{"formula": "TiW7", "sg": "Im-3m", "case": "(100) surface, ending in half a plane of W over TiW3", "xc": "DFT-r2SCAN", "workfunction [eV]": 3.75}